First-principles data

According to HSE06, SnY₆S₅ (C2/m, no. 12) has a calculated bandgap energy of 0.00 eV. At the r2SCAN level, Zn₅AuPt₄ (P4/mmm, no. 123) shows a bulk modulus B_0 of 178 GPa.